Compound & Symmetry & Theory & Remark & E_f [eV/atom] & observed \\
\hline
NdPt3Si2 & Imma & r2SCAN & - & -1.0 & - \\
BaCaO₆SrW & Cm & r2SCAN & - & -3.1 & - \\
Cu₂GeS₄Sr & P3₂21 & HSE06 & - & -0.9 & - \\
Cs2CuAcCl6 & Fm-3m & r2SCAN+rVV10 & - & -2.2 & - \\
BCLuNi & P4/nmm & MACE-MPA-0 (machine-learned potential) & - & -0.6 & - \\
lead manganite & Fd3̄m & r2SCAN & - & -1.6 & - \\
C₄InTi₅ & R3m & r2SCAN & - & -0.9 & - \\
LiSnF3 & R-3 & HSE06+D3 & - & -2.6 & - \\
Br₃IrTe₆ & R3̄c & r2SCAN+rVV10 & - & -0.3 & - \\
1T-LiTiSe2 & P-3m1 & r2SCAN & - & -1.4 & - \\
lithium azide & R3̄m & AM05 & - & -0.1 & LiN3 (C2/m): formation enthalpy 10.8 kJ/mol (298 K) \\
K₂Mg₂O₇Si₂ & P3̄1m & r2SCAN+rVV10 & - & -2.9 & - \\
CrB-type GaLa & Cmcm & r2SCAN & - & -0.7 & - \\
C₂SiW & P3m1 & r2SCAN & - & 0.2 & - \\
scheelite-type potassium metaperiodate & - & HSE06 & - & -0.6 & formation enthalpy -467.2 kJ/mol, or -0.807 eV/atom (298 K) \\
CePtSi & P6₃/mmc & r2SCAN & - & -1.2 & - \\
Si2CSn & Fmm2 & PET-OMat-S (machine-learned potential) & - & 0.4 & - \\
CaRh₂Si₂ & I4/mmm & r2SCAN & doubtful: it includes the strain energy of another functional's geometry & -1.0 & - \\
Cl₃LiMn & R3c & r2SCAN & - & -1.8 & - \\
K5Ni2F12 & R-3m & r2SCAN+U & - & -2.5 & - \\
indium telluride chloride & P2₁3 & r2SCAN+rVV10 & - & -0.8 & - \\
cadmium(II) selenide & P6₃/mmc & PBE & - & -0.5 & CdSe (α, P63mc): formation enthalpy -142.3 kJ/mol (298.15 K, third law evaluation, transpiration vapour pressure) \\
CoFe₃O₆ & Cm & r2SCAN+U & - & -1.5 & - \\
F₆Hg₂InNb & P3̄1m & r2SCAN+rVV10 & - & -2.4 & - \\